Task: estimate the LDA result for Zr3MoC2N2 (P-6m2, #187).
Answer: average DOS within approximately ±0.2 eV of the Fermi level 0.240 states/eV per atom

Task: estimate the r2SCAN+rVV10 result for Mn6N (P-31m, #162) (+1.6% (0001) biaxial strain, out-of-plane dimension fixed).
Answer: average DOS within approximately ±0.2 eV of the Fermi level 1.051 states/eV per atom, strain energy per atom 11.11 meV per atom and average in-plane stress (σxx + σyy)/2 (tensile > 0) 10.74 GPa

Task: estimate the HSE06 result for Y2SnN(10-10) (P6_3/mmc, #194) (15.1 Å thick).
Answer: average DOS within approximately ±0.2 eV of the Fermi level 0.378 states/eV per atom

Task: estimate the PBEsol result for MoPd3(11-20) (R-3m, #166) (4.1 Å thick).
Answer: average DOS within approximately ±0.2 eV of the Fermi level 1.345 states/eV per atom

Task: estimate the r²SCAN result for MnFeCoSn (Pmmm).
Answer: average DOS within approximately ±0.2 eV of the Fermi level 0.505 states/eV per atom, average band velocity magnitude at EF 4.694 10⁵ m/s, spin polarization near the Fermi level -15.75 % and largest local spin magnetic moment μ_spin 3.557 Bohr magnetons

Q: What does optB88-vdW give for PdNiSi2 (Pmm2)?
A: The average DOS within approximately ±0.2 eV of the Fermi level is 0.302 states/eV per atom and the average band velocity magnitude at EF is 6.170 10⁵ m/s.

Q: What does mBEEF give for UBiTe (P4/nmm) (+3% biaxial strain in the (001) plane, other dimensions held)?
A: The average DOS within approximately ±0.2 eV of the Fermi level is 1.018 states/eV per atom, the spin polarization near the Fermi level is 79.42 % and the largest local spin magnetic moment μ_spin is 2.738 Bohr magnetons.

Q: What does vdW-DF3-opt2 give for the (100) surface of LaRhPdGa2 (P4/nmm) (6.5 Å film)?
A: The average DOS within approximately ±0.2 eV of the Fermi level is 0.730 states/eV per atom.

Task: estimate the r²SCAN result for Ta2W2MoN5 (P3m1, #156) (+2.4% strain along [0001], no Poisson relaxation).
Answer: average DOS within approximately ±0.2 eV of the Fermi level 0.432 states/eV per atom, strain energy per atom 12.27 meV per atom and uniaxial stress (+ tensile, − compressive) 15.54 GPa

Q: What does LAK give for LaAg2Ga2 (I4/mmm, #139)?
A: The average DOS within approximately ±0.2 eV of the Fermi level is 0.473 states/eV per atom.

Task: estimate the WC result for NpP (neptunium phosphide) (Pm-3m, #221).
Answer: average DOS within approximately ±0.2 eV of the Fermi level 1.909 states/eV per atom, average band velocity magnitude at EF 1.740 10⁵ m/s, spin polarization near the Fermi level 84.93 % and largest local spin magnetic moment μ_spin 3.494 Bohr magnetons
Measurements on NpP (NaCl type, Fm-3m) find an ordered moment of 1.8 μB (for Np, smaller of two moments in 3+3- structure).

Task: estimate the PBEsol result for VTiTaB3 (Imm2, #44) (in the VTiTaC3 lattice).
Answer: average DOS within approximately ±0.2 eV of the Fermi level 0.259 states/eV per atom

Q: What does r²SCAN give for NiNbO3 (R-3c, #167)?
A: The average DOS within approximately ±0.2 eV of the Fermi level is 0.805 states/eV per atom, the spin polarization near the Fermi level is -99.62 % and the largest local spin magnetic moment μ_spin is 1.180 Bohr magnetons.

Task: estimate the PBEsol result for Zr2Ga(10-10) (P6_3/mmc, #194) (12.5 Å thick).
Answer: average DOS within approximately ±0.2 eV of the Fermi level 1.185 states/eV per atom

Task: estimate the LDA result for Y2S (P6_3mc, #186).
Answer: average DOS within approximately ±0.2 eV of the Fermi level 0.768 states/eV per atom

Q: What does PBEsol give for Mo5Pt (Cmmm, #65)?
A: The average DOS within approximately ±0.2 eV of the Fermi level is 0.972 states/eV per atom, the VRH shear modulus G is 79.32 GPa, the Young's modulus (Voigt–Reuss–Hill average) is 217.4 GPa, the Hill-averaged Poisson ratio is 0.371, the speed of sound (longitudinal, polycrystalline) is 5.624 km s⁻¹ and the isotropic aggregate VS is 2.549 km s⁻¹.

Task: estimate the HSE06 result for Ta2CdC (P6_3/mmc, #194).
Answer: average DOS within approximately ±0.2 eV of the Fermi level 0.214 states/eV per atom

Q: What does r²SCAN give for MoW3 (Immm, #71)?
A: The average DOS within approximately ±0.2 eV of the Fermi level is 0.440 states/eV per atom and the average band velocity magnitude at EF is 7.604 10⁵ m/s.

Task: estimate the MS0 result for Ti2MoS4Se2 (P-6m2).
Answer: average DOS within approximately ±0.2 eV of the Fermi level 0.362 states/eV per atom

Task: estimate the WC result for a (010)-oriented film of Pt5In (t_film ≈ 8 Å, surface ∥ parent {110}_cubic).
Answer: average DOS within approximately ±0.2 eV of the Fermi level 1.241 states/eV per atom

Q: What does HSE06 give for Cr2AlB (P63/mmc) (+0.8% uniaxial strain along [11-20])?
A: The average DOS within approximately ±0.2 eV of the Fermi level is 0.195 states/eV per atom, the strain energy per atom is -0.137 meV per atom and the uniaxial stress (+ tensile, − compressive) is 0.392 GPa.

Task: estimate the LDA (VWN) result for HfZrTa2Si2 (Fmm2).
Answer: average DOS within approximately ±0.2 eV of the Fermi level 0.556 states/eV per atom

Q: What does LDA (VWN) give for TlAlPAs (I4_1md, #109) (in the InAlPAs lattice)?
A: The average DOS within approximately ±0.2 eV of the Fermi level is 0.367 states/eV per atom.

Task: estimate the r2SCAN+D3(BJ)-ATM result for the (001) surface of YPdAl (Pnma) (15.3 Å film).
Answer: average DOS within approximately ±0.2 eV of the Fermi level 0.574 states/eV per atom